First-principles data

o-Zr₃N₄ by DFT-r2SCAN → r2SCAN Boltzmann-transport lattice thermal conductivity κl along the best-conducting direction at 300 K 8.06 W/(m·K)
zinc beryllium selenide ZnBeSe₂ [I-42d] by DFT-r2SCAN → r2SCAN Boltzmann-transport lattice thermal conductivity κl along the best-conducting direction at 300 K 18.13 W/(m·K)